First-principles data

SnBaRb2Te4 (space group I-42m, no. 121) was studied in r2SCAN + SOC, where its split-off energy Δ_so equals 0.43 eV, its valence-band spin splitting Δ_v equals 5 meV, its linear-in-k valence-band spin-splitting parameter equals 0.16 eV Å and its SOC-induced conduction-band spin splitting equals 0.00 meV.
ordered CdSe0.5S0.5 (space group P-4m2, no. 115) was studied in r2SCAN + SOC, where its split-off energy Δ_so equals 0.21 eV, its valence-band spin splitting Δ_v equals 0.00 meV and its SOC-induced conduction-band spin splitting equals 0.00 meV.
half-Heusler BiPdSc (space group F-43m, no. 216) was studied in r2SCAN + SOC, where its split-off energy Δ_so equals 0.50 eV, its valence-band spin splitting Δ_v equals 0.00 meV, its SOC-induced conduction-band spin splitting equals 37 meV and its conduction-band spin-splitting constant α equals 0.44 eV Å.
Within r2SCAN + SOC, HgCu2I3Cl (space group Cm, no. 8) is found to have a split-off energy Δ_so of 0.25 eV, a valence-band spin splitting Δ_v of 9 meV, a linear-in-k valence-band spin-splitting parameter of 0.13 eV Å, a SOC-induced conduction-band spin splitting of 0.00 meV and a conduction-band spin-splitting constant α of 0.29 eV Å.
Pd3NbMg2Sb3 (space group Cc, no. 9) was studied in r2SCAN + SOC, where its split-off energy Δ_so equals 0.12 eV, its valence-band spin splitting Δ_v equals 0.00 meV, its linear-in-k valence-band spin-splitting parameter equals 0.08 eV Å, its SOC-induced conduction-band spin splitting equals 0.00 meV and its conduction-band spin-splitting constant α equals 0.11 eV Å.
Within r2SCAN + SOC, AlGaZnSe4 (space group I-4, no. 82) is found to have a split-off energy Δ_so of 0.36 eV, a valence-band spin splitting Δ_v of 0.00 meV, a SOC-induced conduction-band spin splitting of 0.00 meV and a conduction-band spin-splitting constant α of 0.08 eV Å.
Within r2SCAN + SOC, SnGaBaH (space group P3m1, no. 156) is found to have a split-off energy Δ_so of 0.36 eV, a valence-band spin splitting Δ_v of 0.00 meV, a SOC-induced conduction-band spin splitting of 0.00 meV and a conduction-band spin-splitting constant α of 0.22 eV Å.
MoO3 (molybdic anhydride) (space group Pm-3m, no. 221) was studied in r2SCAN + SOC, where its split-off energy Δ_so equals 0.020 eV, its valence-band spin splitting Δ_v equals 0.00 meV, its linear-in-k valence-band spin-splitting parameter equals 0.00 eV Å, its split-off gap in the conduction band equals 0.16 eV and its SOC-induced conduction-band spin splitting equals 0.00 meV.